1. Si4CSn3 (Cm), at 0.5 GPa: DFT-r2SCAN longest distance from C to its first shell of neighbours 2.206 Å, change in volume -0.673 %
2. C28H16N2 (C2/c, no. 15): HSE06+D3 longest distance from C to its first shell of neighbours 1.428 Å